Calculated properties

cubic Tl4PaU3S12 in Im-3m
functional: r2SCAN+rVV10
enthalpy of formation: -1.24 eV/atom

monoclinic GdCuHg7Zn7Se8S8 in Cm
functional: r2SCAN+rVV10
enthalpy of formation: -0.61 eV/atom